| crystal | space group | method | result |
|---|---|---|---|
| IrRu2Nb | P4/mmm | r²SCAN | Nb 4d electron count per atom (filled states) 4.1; mean energy of the filled niobium 4d states measured from the Fermi level -3.03 eV; Ru 4d electron count per atom (filled states) 7.2; mean energy of the filled ruthenium 4d states measured from the Fermi level -2.66 eV; Ir 5d electron count per atom (filled states) 7.8; mean energy of the filled iridium 5d states measured from the Fermi level -3.34 eV |
| Ti3Ru4Al | R-3m | r²SCAN | Ti 3d electron count per atom (filled states) 2.7; mean energy of the filled titanium 3d states measured from the Fermi level -2.27 eV; Ru 4d electron count per atom (filled states) 7.4; mean energy of the filled ruthenium 4d states measured from the Fermi level -2.40 eV; Al 3p electron count per atom (filled states) 2.2; mean energy of the filled aluminum 3p states measured from the Fermi level -3.29 eV |
| Heusler AlTaCo2 | - | r²SCAN | Co 3d electron count per atom (filled states) 7.9; mean energy of the filled cobalt 3d states measured from the Fermi level -2.35 eV; Ta 5d electron count per atom (filled states) 4.1; mean energy of the filled tantalum 5d states measured from the Fermi level -3.14 eV; Al 3p electron count per atom (filled states) 2.6; mean energy of the filled aluminum 3p states measured from the Fermi level -3.66 eV |
| Mn3SrI8 | R-3m | r2SCAN+U+rVV10 | Mn 3d electron count per atom (filled states) 5.3; Mn 3d-band center vs. VBM (occupied states) -3.77 eV; I 5p electron count per atom (filled states) 5.6; I 5p-band center vs. VBM (occupied states) -1.59 eV |
| CaScCu2Ga2 | P-3m1 | r²SCAN | Ga 4p electron count per atom (filled states) 2.9; mean energy of the filled gallium 4p states measured from the Fermi level -2.06 eV |
| C17H9ClO3 | P-1 | r2SCAN+rVV10 | Cl 3p electron count per atom (filled states) 5.0; Cl 3p-band center vs. VBM (occupied states) -3.13 eV |
| YPu2I6 | C2/m | r2SCAN+rVV10 | Y 4d electron count per atom (filled states) 2.0; Pu 6d electron count per atom (filled states) 2.1; Pu 5f electron count per atom (filled states) 5.6; mean energy of the filled plutonium 5f states measured from the Fermi level -0.97 eV; I 5p electron count per atom (filled states) 5.1; mean energy of the filled iodine 5p states measured from the Fermi level -4.42 eV |
| B2SO6 | Ibam | r²SCAN | B 2p electron count per atom (filled states) 1.1; B 2p-band center vs. VBM (occupied states) -6.40 eV; S 3p electron count per atom (filled states) 1.3; S 3p-band center vs. VBM (occupied states) -7.41 eV; O 2p electron count per atom (filled states) 4.8; O 2p-band center vs. VBM (occupied states) -3.48 eV |